* beta-HgB4O7, at 600 K: DFT (r2SCAN) frequency at which the normalised accumulated lattice thermal conductivity reaches 50% 295 cm^-1, frequency at which the normalised accumulated lattice thermal conductivity reaches 90% 669 cm^-1